| formula | space group | method | magnetic moment [μB/atom] |
|---|---|---|---|
| Mn2SiTe4 | Pccm | r2SCAN+rVV10 | 0.0 |
| LuTlO$_2$ | R-3m | HSE06+D3 | 0.0 |
| Na3La3Sn2Se8 | R3m | r2SCAN meta-GGA | 0.0 |
| Na2ZnSe2 | Ibam | r2SCAN+rVV10 | 0.0 |
| NaAlGe | P4/nmm | r2SCAN meta-GGA | 0.0 |
| RhCaGeH | P4/nmm | DFT (PBE) | 0.0 |
| InPd$_5$P | P4/mmm | DFT (PBEsol) | 0.0 |
| Zr$_5$GeSb$_3$ | P6$_3$/mcm | DFT (PBE) | 0.0 |
| Sn$_3$Hf$_5$N | P6$_3$/mcm | DFT (PBEsol) | 0.0 |
| V$_4$AlLiO$_6$ | C2/m | PBE+U | 0.0 |
| La2HgBi4 | P-4m2 | r2SCAN meta-GGA | 0.0 |
| Bi$_2$PbCd | R-3m | r2SCAN+rVV10 | 0.0 |